Calculated properties

Al₂InGaTe₂Se₂ (Pm) by HSE06+D3 -> excess enthalpy over a mechanical mixture of R3m In₃GaTe₂Se₂ and R3m Al₃GaTe₂Se₂ -7.317 meV/atom